a-B₅₇H₂₁N₁₆Si₆ (ρ = 2.625 g/cm³) by r²SCAN+rVV10 (remark: a learned potential made the glass) → elastic modulus (E) 347 GPa, mean coordination number 5.12, avg. bond length 1.729 Å, per-atom formation energy -0.0992 eV/atom, pressure P 17 GPa
NbSiSb [P4/nmm] by r2SCAN → elastic modulus (E) 256 GPa, Poisson's ratio ν 0.20, crystallographic density D_x 7.35 g cm⁻³, inverse volume compressibility 142 GPa, universal anisotropy 0.09, B/G 1.33
a-C₃₁H₁₉N₂₇Si₂₃ (ρ = 2.807 g/cm³) by r²SCAN+rVV10 (remark: a learned potential made the glass) → elastic modulus (E) 249.637 GPa, mean coordination number 3.474, avg. bond length 1.675 Å, per-atom formation energy -0.339 eV/atom, pressure P 7.984 GPa
a-Si₆₄N₂₁H₈O₇ (ρ = 2.140 g/cm³) by r²SCAN+rVV10 (remark: a learned potential made the glass) → elastic modulus (E) 95.953 GPa, mean coordination number 3.575, avg. bond length 2.082 Å, per-atom formation energy -0.478 eV/atom, pressure P -3.072 GPa
a-C₇₈H₂₂ (ρ = 2.332 g/cm³) by r²SCAN+rVV10 (remark: a learned potential made the glass) → elastic modulus (E) 295.610 GPa, mean coordination number 3.349, avg. bond length 1.477 Å, per-atom formation energy 0.385 eV/atom, pressure P 8.515 GPa
amorphous C63H18Si13N6 at 2.643 g/cm³ by r²SCAN+rVV10 (remark: a learned potential made the glass) → elastic modulus (E) 285.756 GPa, mean coordination number 3.522, avg. bond length 1.615 Å, per-atom formation energy 0.259 eV/atom, pressure P 10.280 GPa
a-B₁₀C₆₄H₂₆ (ρ = 2.076 g/cm³) by r²SCAN+rVV10 (remark: a learned potential made the glass) → elastic modulus (E) 210.491 GPa, mean coordination number 3.375, avg. bond length 1.491 Å, per-atom formation energy 0.286 eV/atom, pressure P 5.357 GPa
amorphous Si38C33N29 at 2.188 g/cm³ by r²SCAN+rVV10 (remark: a learned potential made the glass) → elastic modulus (E) 145.025 GPa, mean coordination number 3.297, avg. bond length 1.774 Å, per-atom formation energy -0.096 eV/atom, pressure P -4.552 GPa
Cu₃FeGaRh₃O₉ [P3m1] by r²SCAN+U+rVV10 → elastic modulus (E) 137 GPa
a-C₀.₆H₀.₄ (ρ = 1.737 g/cm³) by r²SCAN+rVV10 (remark: a learned potential made the glass) → elastic modulus (E) 101 GPa, mean coordination number 3.27, avg. bond length 1.448 Å, per-atom formation energy 0.161 eV/atom, pressure P 4.8 GPa
a-B₂₆C₆₇Si₇ (ρ = 3.052 g/cm³) by r²SCAN+rVV10 (remark: a learned potential made the glass) → elastic modulus (E) 502.235 GPa, mean coordination number 4.063, avg. bond length 1.640 Å, per-atom formation energy 0.496 eV/atom, pressure P 14.140 GPa